Calculated properties

Q: What does r²SCAN give for CdCu₂GeSe₂S₂ (Fmm2) (remark: signs depend on the cell's orientation)?
A: The piezoelectric stress coefficient e15 is -0.12 C/m², the piezoelectric stress coefficient e24 is 0.22 C/m², the piezoelectric stress coefficient e31 is -0.02 C/m², the piezoelectric stress coefficient e32 is 0.20 C/m² and the piezoelectric stress coefficient e33 is 0.14 C/m².

Q: What does r2SCAN+rVV10 and r2SCAN give for ordered Hg₀.₂₅Cd₀.₇₅S (P4̄3m) (remark: signs depend on the cell's orientation)?
A: The piezoelectric stress coefficient e14 is 0.43 C/m².

Task: estimate the r2SCAN+U and HSE06 result for Ca2Mn2Si4O11(OH)4·2H2O (C2) (remark: signs depend on the cell's orientation).
Answer: piezoelectric stress coefficient e14 0.07 C/m², piezoelectric stress coefficient e16 0.05 C/m², piezoelectric stress coefficient e21 -0.06 C/m², piezoelectric stress coefficient e22 0.08 C/m², piezoelectric stress coefficient e23 0.05 C/m² and piezoelectric stress coefficient e25 0.13 C/m²

Task: estimate the r²SCAN result for B₂AsP (P4̄m2) (remark: signs depend on the cell's orientation).
Answer: piezoelectric stress coefficient e15 -0.16 C/m² and piezoelectric stress coefficient e31 -0.16 C/m²

Q: What does r²SCAN give for CsMoO₁₁N₃ (C2) (remark: signs depend on the cell's orientation)?
A: The piezoelectric stress coefficient e34 is -0.01 C/m² and the piezoelectric stress coefficient e36 is -0.02 C/m².

Task: estimate the r2SCAN+rVV10 and r2SCAN result for MgSrBaSb₂ (Cmc2₁) (remark: signs depend on the cell's orientation).
Answer: piezoelectric stress coefficient e15 0.06 C/m², piezoelectric stress coefficient e24 0.21 C/m², piezoelectric stress coefficient e31 -0.01 C/m², piezoelectric stress coefficient e32 0.50 C/m² and piezoelectric stress coefficient e33 -0.74 C/m²

Task: estimate the r²SCAN result for MgZn3O4 (Pmn21) (remark: signs depend on the cell's orientation).
Answer: piezoelectric stress coefficient e15 0.48 C/m², piezoelectric stress coefficient e24 0.48 C/m², piezoelectric stress coefficient e31 0.63 C/m², piezoelectric stress coefficient e32 0.63 C/m² and piezoelectric stress coefficient e33 -1.34 C/m²

Task: estimate the r2SCAN+rVV10 and r2SCAN result for GeTeSe (P1) (remark: signs depend on the cell's orientation).
Answer: piezoelectric stress coefficient e11 -0.12 C/m², piezoelectric stress coefficient e12 0.11 C/m², piezoelectric stress coefficient e13 0.13 C/m², piezoelectric stress coefficient e14 -0.05 C/m², piezoelectric stress coefficient e15 -0.06 C/m² and piezoelectric stress coefficient e16 -0.16 C/m²

Task: estimate the r²SCAN result for HgCu₂SiTe₂S₂ (C2) (remark: signs depend on the cell's orientation).
Answer: piezoelectric stress coefficient e14 0.09 C/m², piezoelectric stress coefficient e16 0.14 C/m², piezoelectric stress coefficient e21 0.41 C/m², piezoelectric stress coefficient e22 0.25 C/m², piezoelectric stress coefficient e23 0.04 C/m² and piezoelectric stress coefficient e25 -0.15 C/m²

Task: estimate the r2SCAN+U and HSE06 result for Sr3YCr2O8 (P1) (remark: signs depend on the cell's orientation).
Answer: piezoelectric stress coefficient e21 0.00 C/m², piezoelectric stress coefficient e22 -0.58 C/m², piezoelectric stress coefficient e23 -0.07 C/m², piezoelectric stress coefficient e24 0.14 C/m², piezoelectric stress coefficient e25 -0.05 C/m² and piezoelectric stress coefficient e26 -0.09 C/m²

Task: estimate the r2SCAN+rVV10 and r2SCAN result for AsOF (P2₁) (remark: signs depend on the cell's orientation).
Answer: piezoelectric stress coefficient e34 -0.35 C/m² and piezoelectric stress coefficient e36 0.12 C/m²

Q: What does r2SCAN+rVV10 and r2SCAN give for Ba2OS (Pmn21) (remark: signs depend on the cell's orientation)?
A: The piezoelectric stress coefficient e15 is 0.13 C/m², the piezoelectric stress coefficient e24 is 0.06 C/m², the piezoelectric stress coefficient e31 is 0.11 C/m², the piezoelectric stress coefficient e32 is 0.32 C/m² and the piezoelectric stress coefficient e33 is -1.00 C/m².